Pb7S6Se2Sn (P2/m) | DFT (r2SCAN) | theoretical smallest valence-to-conduction band gap at the same k-point 0.378 eV
dreyerite (bismuth orthovanadate) | revPBE | ΔE_f -1.9 eV atom⁻¹